First-principles data

monoclinic Ge₂SiS₄ (space group P2₁/c), substitutional fluorine on the sulfur site (F_S), Wyck. 4e, frac. coords [0.25, 0.54, 0.41] | r2SCAN+rVV10 with HSE06 band edges (remark: further charges may be stable) | zero phonon line (hole capture at charge -1) 2.00 eV | relaxation energy (hole capture at charge -1) 0.80 eV | emission peak if radiative (hole capture at charge -1) 1.19 eV | emission width at 300 K (hole capture at charge -1) 0.49 eV
Pt₃S₂TeSe₃, ultrathin sheet | AM05 (remark: doubtful) | electron affinity 4.58 eV
hexagonal GaS (space group P6̄m2) | r2SCAN+rVV10 | distance to the next valence band 1.04 eV
ScCoSn3 (space group Cmmm) | r²SCAN | energy of formation -0.14 eV/atom
orthorhombic Sc₂S₃ (space group Fddd), sulfur vacancy defect (Vac_S), 16e site at (0.37, 0.12, 0.12), most favorable growth conditions for the defect | r2SCAN with HSE06 band edges (remark: further charges may be stable) | formation energy with Fermi level in mid gap 0.72 eV
rhombohedral PtAlO₂ (space group R3̄m) | r²SCAN | density of states within about 0.2 eV of the Fermi level 0.128 states/eV per atom
SrAs2O6 (space group P63/mcm) | r²SCAN | rms displacement at 298 K (Sr, c) 0.069 Å | rms displacement at 298 K (Sr, perpendicular to c) 0.082 Å | rms displacement at 298 K (As, c) 0.071 Å | rms displacement at 298 K (As, perpendicular to c) 0.056 Å | rms displacement at 298 K (O, c) 0.083 Å | rms displacement at 298 K (O, perpendicular to c) 0.076 Å
cubic CsRbSiH₆ (space group F4̄3m) | OFR2 | mean electron mass 0.45 m_e
monoclinic K₃AgNi₂F₉ (space group C2/m) | r2SCAN+U shifted to the HSE06 gap | refractive index at 589 nm (at 40° from a) 1.69 | refractive index at 589 nm (along b) 2.10 | refractive index at 589 nm (at 43° from c) 2.22
tetragonal LiGaGeSe₄ (space group I4̄) | DD-r2SCANH with spin-orbit coupling | calculated band gap 2.94 eV
tetragonal YCu₂Sn (space group I4/mmm), lattice parameters set to YRh₂Sn values | GGA-PBEsol | density of states within about 0.2 eV of the Fermi level 0.342 states/eV per atom | mean Fermi velocity 7.116 10⁵ m/s | Drude plasma energy (mean over directions) 5.568 eV | Drude plasma energy (in the basal plane) 5.691 eV | Drude plasma energy (along c) 5.314 eV | resistivity times mean free path, ρλ (mean over directions) 12.60 10⁻¹⁶ Ω m²
tetragonal NH₄InI₄ (space group I4₁/a) | r2SCAN+rVV10 | field gradient Vzz (N) 0.069 ×10²¹ V/m² | field gradient's asymmetry (N) 0.00 | quadrupole coupling size (N) 0.034 MHz | highest NQR line (N) 0.026 MHz | field gradient Vzz (H) 3.05 ×10²¹ V/m² | field gradient's asymmetry (H) 0.01